Computed values

PBEsol run on CsCl-type TaMo (remark: without LO-TO splitting) finished: highest optical phonon frequency at Γ = 230 cm-1